Computed values

WAl2 (space group Cmcm, #63), under 3 GPa by DFT-PBEsol (remark: without LO-TO splitting) → highest zone-center phonon frequency 431 cm⁻¹